Calculated properties

Formula  Space group  Theory  Result
Al7Mo6Ti15  R-3  PBEsol  cell volume V (hexagonal axes, 84 atoms) 1314 Å³
cubic cadmium(II) telluride  -  MS-PBEl  unit cell volume 284.6 Å³; number of atoms in the cell 8
Cu5O4Y  P2/c  r²SCAN+rVV10  unit-cell volume (Z = 8) 1070 Å³; volume per atom 13.38 Å³
RuO4 (ruthenium tetraoxide)  C2/c  BEEF-vdW  volume of the unit cell 361.6 Å³; number of atoms in the cell 20